Formula	Space group	Functional	Result
hexagonal TiIrGa	P6_3/mmc, No. 194	rSCAN	unit cell volume 87.97 Å³; number of atoms in the cell 6
Ba8Zn7Pt(CO3)8F16	Pm	DFT-r2SCAN	cell volume V (64 atoms) 811.5 Å³
monoclinic TeAsBr	C2/m, No. 12	rev-vdW-DF2	unit cell volume 342.6 Å³; number of atoms in the cell 12
VW2MoSi8	Pmmm	DFT-r2SCAN	conventional cell volume 158.3 Å³; number of atoms in the cell 12
monoclinic BiCdO2Cl	P2_1/m, No. 11	r2SCAN0	cell volume (Z = 2) 186.9 Å³
CdZnSi2P4	Pc	DFT-r2SCAN	unit-cell volume (16 atoms) 321.6 Å³
trigonal LiMgAlF6	P321, No. 150	DFT-r2SCAN	unit cell volume 268.9 Å³; number of atoms in the cell 27
Ba2ZnGa	P4/mmm	DFT-PBEsol	cell volume 127.1 Å³; number of formula units Z 1